formula, space group, method, result
monoclinic NiCuLi2F6, No. 14, HSE06 hybrid DFT, maximum absolute local magnetic moment on Ni (atomic-sphere integration) 1.75 Bohr magnetons; maximum absolute local magnetic moment on Cu (atomic-sphere integration) 0.82 Bohr magnetons
MgNiTi(PO4)3, R3c, r2SCAN+U, calculated band gap of the insulating spin channel 3.24 eV